First-principles data

MoWO4Cl4 (space group Pm)
functional: r2SCAN+rVV10
avg. distance from Mo to its 2 NNs: 1.729 Å